## hexagonal Rh3ScGe2 [No. 194], interstitial He atom
r²SCAN results
binding energy of one added He atom: -2.73 eV
volume that one added He atom takes up: 7.5 Å³
change of the cell's net moment with one He atom added: 0.00 μB